Simulation summary

With r²SCAN+rVV10, we obtain for CuCsO2 (Immm) a total spin moment of 0.00 μB/formula unit.
With PBEsol, we obtain for Pt3Sr7 (P63mc) a total spin moment of 0.00 μB/formula unit.
With r²SCAN+rVV10, we obtain for AuAcN (C2/m) a total spin moment of 0.00 μB/formula unit.
Calculations on cubic perovskite VKF3 with r2SCAN yield a total spin moment of 0.00 μB/formula unit.
Calculations on SnGa3NaP4 (P3m1) with HSE06 yield a total spin moment of 0.00 μB/formula unit.
Calculations on Ag2V (Cmcm) with PBEsol+SOC (remark: not the ground state) yield a total spin moment of 1.73 μB/formula unit.
Calculations on Tc2SrN4 (Cmm2) with r2SCAN yield a total spin moment of 0.00 μB/formula unit.
Calculations on MnZnY2O6 (P21/c) with r²SCAN+U yield a total spin moment of 3.0 μB/formula unit.
Calculations on Ce3SiI3 (I4132) with r2SCAN (remark: the magnetic order is undecided) yield a total spin moment of 0.00 μB/formula unit.
Calculations on Ni3Pt (I4/mmm) with r²SCAN+rVV10 yield a total spin moment of 2.80 μB/formula unit.
Calculations on ThLa2O4Te (P4/mmm) with r2SCAN yield a total spin moment of 0.00 μB/formula unit.
Calculations on Ba3V2O7 (I4/mmm) with PBE (remark: other calculations of this phase find no net moment) yield a total spin moment of 1.91 μB/formula unit.